Computed values

With r2SCAN+rVV10, we obtain for Bi$_{2}$ClCrSe$_{4}$ in C2/m a mean Bader effective charge Q$_{B}$ of Bi of 1.23 e, a mean Bader effective charge Q$_{B}$ of Cr of 1.27 e, a mean Bader effective charge Q$_{B}$ of Se of -0.75 e and a mean Bader effective charge Q$_{B}$ of Cl of -0.71 e. Calculations on Pd$_{3}$TiZr$_{2}$ in Cmmm with r2SCAN meta-GGA yield an imaginary part of the interband dielectric function at 3 eV of 11 and an imaginary part of the interband dielectric function at 5 eV of 10. Calculations on Mg2Pd3Sb in P-3m1 (-2.4% biaxial strain in the (0001) plane) with r2SCAN+SOC yield an average DOS within approximately ±0.2 eV of the Fermi level of 0.327 states/eV per atom, an energy relative to the unstrained structure of 13.74 meV/atom and a half-trace of the in-plane stress tensor (compression negative) of -5.597 GPa. Calculations on β-Na$_{3}$PS$_{4}$ with r2SCAN meta-GGA (remark: signs depend on the cell's orientation) yield an electro-optic coefficient r$_{41}$ of -2.68 pm/V. Calculations on Bi$_{3}$NiRh$_{4}$Sr$_{2}$ in P$\bar{4}$m2 with GGA-PBEsol yield an average DOS within approximately ±0.2 eV of the Fermi level of 0.775 states/eV per atom, a spin polarization near the Fermi level of -13.69 % and a largest single-site spin moment (m$_{max}$) of 0.397 μ_B. With r2SCAN meta-GGA, we obtain for Ga$_{5}$Hf$_{4}$Ni$_{2}$ in P2/m a mean ε2 over 800–2500 nm (interband only, no Drude term) of 38. With HSE06 hybrid DFT, we obtain for zirconium substituting for tantalum in glassy O$_{71.43}$Ta$_{28.57}$ (remark: this method missed its lab check; a learned potential made the glass) a site-to-site standard deviation of the vertical transition level (0 → -1) relative to the valence band maximum of 0.40 eV. Calculations on Ta$_{4}$Zr in I4/m with SG4 yield an average volume per atom of 18.6 A^3/atom. With r2SCAN meta-GGA, we obtain for Ce$_{2}$Na$_{3}$PbS$_{6}$ in C2/m a net magnetization of 0.08 Bohr magnetons per atom. With r2SCAN meta-GGA, we obtain for PtRu$_{2}$ in R$\bar{3}$m a compression modulus of 310 GPa. With r2SCAN meta-GGA, we obtain for PuSb3 in C2/m a mean E$_{vac}$ for a set of vacancies of 0.34 eV. With r2SCAN+rVV10, we obtain for O$_{8}$Pb$_{2}$Ti$_{3}$ in C2/m a number of electrons in occupied 2p states per O atom of 4.9 and an occupied O 2p band center relative to the valence band maximum of -3.28 eV. Calculations on Ti3Fe in Immm with r2SCAN meta-GGA (remark: metallic, and in good metals electrons carry most of the heat) yield a bulk/shear modulus ratio of 1.82, a longitudinal sound velocity v$_{L}$ of 6.17 km s⁻¹, a transverse sound velocity of 3.47 km s⁻¹, an average sound velocity of 3.86 km s⁻¹, a θ$_{Debye}$ of 465 K and a minimum phonon thermal conductivity of 1.2 W/m-K. Calculations on ordered Mg$_{0.5}$Zn$_{0.5}$Te in Cm with r2SCAN and r2SCAN+rVV10 yield a n for E ∥ (θ = 10° from z, φ = 180° from x) of 2.464, a n$_{b}$ of 2.499 and a n for E ∥ (θ = 80° from z, φ = 0° from x) of 2.517. With HSE06 hybrid DFT, we obtain for B$_{2}$H$_{2}$In$_{2}$K$_{2}$O$_{18}$P$_{4}$ in P$\bar{1}$ an ε$_{∞}$ of 2.52, a refractive index of 1.59, a Δn of 0.016, a reflectivity below the band gap of 0.052 and an α$_{e}$ of 29.0 Å³ per formula unit. Calculations on a (0001)-oriented BCo$_{6}$Si$_{2}$ surface in P$\bar{6}$2m (terminated by a half layer of Co$_{3}$B, with Co$_{3}$Si$_{2}$ beneath) with r2SCAN meta-GGA yield a local magnetic moment of the topmost Co atoms of 1.63 μ_B. With r2SCAN meta-GGA, we obtain for Ta6CoSn2 in P-62m a Co-site μ$_{spin}$ magnitude (incl. SOC) of 0.39 μ_B. Calculations on ILaO$_{2}$Sr in Cmcm with r2SCAN+rVV10 shifted to the HSE06 gap yield an a-axis refractive index at 589 nm of 2.06, an index of refraction along b at a wavelength of 589 nm of 1.98 and a n$_{c}$(589 nm) of 2.08. Calculations on AsB$_{4}$PSb$_{2}$ in Pmm2 with GGA-PBEsol yield a formation energy from the elements of 0.17 eV per atom. With r2SCAN meta-GGA, we obtain for Al$_{2}$GeLa$_{6}$ in P$\bar{6}$2m a μ$_{0M}$ of 0.16 T and a degree of spin polarisation at the Fermi energy of 67 %. With r2SCAN+rVV10, we obtain for Br$_{2}$I$_{4}$Rb$_{2}$Tc in C2/m an elastic stiffness C46 of 0.8 GPa. Calculations on MgS$_{8}$V$_{4}$ in P$\bar{1}$ with r2SCAN meta-GGA yield a formation energy relative to the convex hull of 7 meV/atom, a cohesive energy E$_{c}$ of 4.60 eV per atom and a crystallographic density D$_{x}$ of 3.38 g/cm^3. With r2SCAN meta-GGA, we obtain for F$_{4}$Zr in P2$_{1}$/c a compression modulus of 102 GPa. With r2SCAN+D3(BJ), we obtain for Ti3S2Se4 in P3m1 (+1% biaxial strain in the (0001) plane, other dimensions held) a lowest zone-centre optic mode frequency (negative when imaginary) of 25.21 cm^-1.